* monoclinic Tl5NpO6 [C2/m, #12]: r2SCAN field gradient Vzz (Np) -25.8 ×10²¹ V/m², field gradient's asymmetry (Np) 0.13
* Hf2RhIr [Cmcm]: r2SCAN field gradient Vzz (Rh) -7.85 ×10²¹ V/m², field gradient's asymmetry (Rh) 0.74
* monoclinic Sc2Rh4Ga3 [C2/m, #12]: r2SCAN field gradient Vzz (Sc) 2.37 ×10²¹ V/m², field gradient's asymmetry (Sc) 0.48, quadrupole coupling size (Sc) 12.6 MHz, highest NQR line (Sc) 2.64 MHz
* triclinic Cm2SiO4(CO3) [P-1, #2]: r2SCAN field gradient Vzz (Si) 1.51 ×10²¹ V/m², field gradient's asymmetry (Si) 0.74, field gradient Vzz (C) 3.05 ×10²¹ V/m², field gradient's asymmetry (C) 0.11